Simulation summary

Formula & Symmetry & System & Theory & Remark & Work function φ [eV] \\
\hline
V4GeC2As & P-6m2 & (0001) surface, ending in half a plane of As over V & r2SCAN meta-GGA & - & 5.50 \\
hexagonal GaNi$_2$Y & P6$_3$/mmc & (10$\bar{1}$0) slab, 10.6 Å film & r2SCAN meta-GGA & - & 3.46 \\
tetragonal Nb$_5$Sb$_2$Ta & P$\bar{4}$m2 & (001) slab, outermost layer Nb, subsurface Nb$_2$Sb & r2SCAN meta-GGA & - & 3.53 \\
CGa$_2$V$_6$ & - & thin (101)-oriented layer, about 9 Å thick (on the ordered crystal's own axes) & GGA-PBEsol & - & 4.35 \\
cubic RhSr$_2$ & Fm$\bar{3}$m & (110) slab, 10.2 Å film & HSE06 hybrid DFT & - & 2.75 \\
C15 Al$_2$Ca & - & (110) slab, outermost layer a half layer of Al, subsurface CaAl & r2SCAN meta-GGA & - & 3.80 \\
monoclinic Cd$_5$Na$_7$ & C2/m & (31$\bar{2}$) slab & r2SCAN+rVV10 & - & 3.07 \\
monoclinic Co$_2$PdSe$_{12}$Ta$_4$ & C2/m & 2D form, 1 layer & rev-vdW-DF2 & doubtful & 5.28 \\
orthorhombic Ag$_2$HgSe$_2$SnTe$_2$ & Fmm2 & (111) slab, outermost layer a half layer of Te, subsurface Hg & r2SCAN+rVV10 & - & 5.16 \\
orthorhombic Cu$_3$Ge$_2$Ir$_2$ & Ibam & (110) slab & r2SCAN meta-GGA & - & 4.93 \\
monoclinic BaCaNi & P2$_1$/m & (010) slab, 8.3 Å film & r2SCAN meta-GGA & - & 2.45 \\
orthorhombic CoGe$_2$Ho & Cmcm & (110) slab, outermost layer Ho, subsurface Ge & r2SCAN meta-GGA & - & 3.55 \\
C$_4$Ti$_2$VW & - & thin (11$\bar{2}$0)-oriented layer, about 8 Å thick, with Ta for the outermost Ti & DFT-LDA & - & 4.40 \\
Ruddlesden–Popper Co$_3$La$_4$O$_{10}$ & P2$_1$/c & (010) slab, outermost layer a half layer of O, subsurface O, pattern: 2 of 2 that end so & r2SCAN meta-GGA & - & 4.50 \\
hexagonal MgNSc$_2$ & P6$_3$/mmc & (10$\bar{1}$0) slab, 13.9 Å film & DFT-LDA & - & 3.16 \\
tetragonal AsNbSi & P4/nmm & (100) slab, outermost layer AsNbSi, subsurface AsNbSi & r2SCAN meta-GGA & - & 4.46 \\
D03 triiron aluminide & - & (111) slab, outermost layer Fe, subsurface Al & r2SCAN meta-GGA & - & 3.87 \\
tetragonal Ag$_3$Se$_4$Si & I$\bar{4}$2m & (101) slab, outermost layer Ag, subsurface Se & r2SCAN+rVV10 & - & 5.30 \\
Fe3As & Pm-3m & (111) surface, 6.2 Å film & MS-B86bl & - & 4.30 \\
La3ZnN & R-3c & (10-11) surface, ending in N over La & r2SCAN+rVV10 & - & 2.93 \\
hexagonal molybdenum dinitride & P$\bar{6}$m2 & (0001) slab & r2SCAN meta-GGA & - & 6.73 \\
tetragonal AuSrZn$_3$ & I4mm & (100) slab, 8.5 Å film & r2SCAN meta-GGA & - & 3.37 \\
Zr3S & P42/n & (141) surface & r2SCAN+rVV10 & - & 3.75 \\
La5Ag4 & C2/m & (010) surface, 4.0 Å film & vdW-DF-cx & - & 1.93 \\
C14 Laves phase DyOs$_2$ & - & (0001) slab, outermost layer Os, subsurface Dy & r2SCAN meta-GGA & - & 3.12 \\
Ta3Ag & C2/m & (001) surface & GGA-PBEsol & - & 4.14 \\
orthorhombic NiY$_3$ & Pnma & (010) slab & r2SCAN meta-GGA & - & 2.91 \\
BaNi2P2 & I4/mmm & (101) surface, ending in half a plane of Ba over Ni & r2SCAN meta-GGA & - & 2.46 \\
rhombohedral O$_2$Ti$_3$ & R$\bar{3}$c & (10$\bar{1}$1) slab & r2SCAN meta-GGA & - & 2.87 \\
Y2SiSe & I41/amd & (001) surface, ending in Y2SiSe over Y2SiSe & r2SCAN meta-GGA & - & 3.82 \\
orthorhombic La$_3$P$_4$Pd$_4$ & Immm & (107) slab & r2SCAN meta-GGA & - & 3.46 \\
orthorhombic NiSn$_6$Tm$_2$ & Cmmm & (110) slab, outermost layer Sn, subsurface Tm & r2SCAN meta-GGA & - & 4.14 \\